Computed values

Calculations on Co3PdPt4 (space group Cmmm) with r²SCAN yield a saturation magnetization of 0.85 T and a spin polarisation at the Fermi level of -46 %. With r²SCAN, we obtain for Ba4Al3Sn (space group Pmm2) a saturation magnetization of 0.068 T and a spin polarisation at the Fermi level of 2 %. Calculations on MnRuSi2 (space group P4/mmm) with r²SCAN yield a saturation magnetization of 0.14 T and a spin polarisation at the Fermi level of -54 %. With r²SCAN, we obtain for Ni5Si (space group Amm2) a saturation magnetization of 0.36 T and a spin polarisation at the Fermi level of -62 %. With r²SCAN, we obtain for CeFe3B2 (space group Cmmm) a saturation magnetization of 0.46 T and a spin polarisation at the Fermi level of -53 %. Calculations on ordered CrMnFeGe0.5Si0.5 (space group P-4m2) with r²SCAN yield a saturation magnetization of 0.60 T and a spin polarisation at the Fermi level of -55 %. Calculations on CsPuSnI6 (space group P312) with r²SCAN+U yield a saturation magnetization of 0.12 T. With r²SCAN, we obtain for Hf5Ti (space group Imm2) a saturation magnetization of 0.019 T and a spin polarisation at the Fermi level of -3 %. With r²SCAN+U, we obtain for CsInNpBr6 (space group P312) a saturation magnetization of 0.085 T. With r²SCAN, we obtain for Hf2WCr3 (space group R-3m) a saturation magnetization of 0.003 T and a spin polarisation at the Fermi level of 0.0 %. With r²SCAN, we obtain for La4Sn2Sb (space group I-42d) a saturation magnetization of 0.035 T and a spin polarisation at the Fermi level of 29 %. Calculations on Ca5Sn4 (space group Pnma) with r²SCAN yield a saturation magnetization of 0.010 T and a spin polarisation at the Fermi level of -9 %. Calculations on Na2MnScSe4 (space group P2/m) with r²SCAN yield a saturation magnetization of 0.26 T and a spin polarisation at the Fermi level of 100 %. With r²SCAN+U, we obtain for Tl2BaFe3F12 (space group C2/m) a saturation magnetization of 0.16 T. Calculations on AgNb2F12 (space group P-1) with r²SCAN+rVV10 yield a saturation magnetization of 0.056 T. Calculations on LaY2Sn (space group Cmcm) with r²SCAN yield a saturation magnetization of 0.088 T and a spin polarisation at the Fermi level of 34 %. Calculations on Sc3Ir4Sn (space group R-3m) with r²SCAN yield a saturation magnetization of 0.080 T and a spin polarisation at the Fermi level of 46 %. With r²SCAN+U, we obtain for Rb3La3PuO8 (space group R-3m) a saturation magnetization of 0.15 T. With r²SCAN, we obtain for RbZnPuF6 (space group Imma) a saturation magnetization of 0.40 T. With r²SCAN+rVV10, we obtain for Rb4PaPu3S8 (space group R-3m) a saturation magnetization of 0.44 T and a spin polarisation at the Fermi level of 100 %. With r²SCAN, we obtain for NbFe4Al (space group F-43m) a saturation magnetization of 1.15 T and a spin polarisation at the Fermi level of 17 %. Calculations on SrMnSbO6 (space group P312) with r²SCAN+U yield a saturation magnetization of 0.19 T and a spin polarisation at the Fermi level of 100 %. Calculations on RbCdPuBr6 (space group P-31c) with r²SCAN+U yield a saturation magnetization of 0.17 T. With r²SCAN, we obtain for FrRbAg2F5 (space group P4/mmm) a saturation magnetization of 0.016 T and a spin polarisation at the Fermi level of -13 %.